Computed values

## HfFe8Si4 (Immm)
DFT (r2SCAN) results
total spin moment: 0.00 μB per formula unit

## NbMo2Al (Ama2)
DFT (r2SCAN) results
total spin moment: 0.00 μB per formula unit

## Na2NiO2 (P-3m1)
DFT-PBE results
remark: another spin order may be lower
total spin moment: 1.26 μB per formula unit

## Li2Ba3HfSi3 (Pmmn)
r2SCAN+rVV10 results
total spin moment: 0.00 μB per formula unit

## LuVNO (P4/mmm)
PBE0 results
total spin moment: 0.00 μB per formula unit

## Tl2CaMn2Te4 (C2/m)
r2SCANh results
total spin moment: 0.00 μB per formula unit

## Cs2Np3O8(SeO3)2 (P-1)
r2SCAN+U results
total spin moment: 1.00 μB per formula unit

## NaCrO2 (P63mc)
DFT-PBE results
total spin moment: 0.00 μB per formula unit

## ReCd11As24 (C222)
DFT (r2SCAN) results
total spin moment: 0.00 μB per formula unit

## beta-calcium orthosilicate (P21/c)
r2SCAN+rVV10 results
total spin moment: 0.00 μB per formula unit

## manganese monosulfide (P42/mnm)
mTASK results
total spin moment: 0.00 μB per formula unit

## Zn2ReAs3O13 (P-3)
r2SCAN+rVV10 results
total spin moment: 0.00 μB per formula unit

## TmPtCuSi2 (I-4m2)
DFT (r2SCAN) results
remark: 4f moments left out
total spin moment: 0.00 μB per formula unit

## Cs2PaPuS4 (P2/m)
r2SCAN+rVV10 results
total spin moment: 7.00 μB per formula unit

## InGaAlSb3 (Imm2)
r2SCAN+rVV10 results
total spin moment: 0.00 μB per formula unit

## SrCa2Pt (Cmcm)
DFT (r2SCAN) results
total spin moment: 0.00 μB per formula unit